Simulation summary

We ran r2SCAN on ScFeGe [Pnma, no. 62] and found that its ΔE_hull is 12 meV atom⁻¹, its atomization energy per atom is 4.77 eV/atom, its electronic density of states at the Fermi level N(E_F) is 0.63 per eV per atom, its unrenormalized Sommerfeld coefficient γ_0 is 4.44 mJ/(mol K²) and its crystal density is 5.89 g/cm3. When Ni₈N [Fm3̄m, no. 225] is calculated with PBEsol+DMFT, the Sommerfeld constant is 87.813 mJ/(mol K²). When CaCoNiSi₂ [I4̄m2, no. 119] is calculated with PBEsol+DMFT, the Sommerfeld constant is 11.585 mJ/(mol K²). When Ta₂MoCo₉ [P4/mmm, no. 123] is calculated with r2SCAN, the ΔE_hull is 80 meV atom⁻¹, the atomization energy per atom is 5.33 eV/atom, the electronic density of states at the Fermi level N(E_F) is 0.48 per eV per atom, the unrenormalized Sommerfeld coefficient γ_0 is 13.4 mJ/(mol K²), the crystal density is 11.74 g/cm3 and the formation energy with SOC is 0.001 eV/atom.